Computed values

Compound & Space group & Theory & Cell volume [Å³] & Number of atoms in the cell \\
\hline
C$_{8}$H$_{6}$N$_{2}$O$_{2}$Te$_{4}$ & No. 2 & r2SCAN+D3(BJ) & 321.1 & 22 \\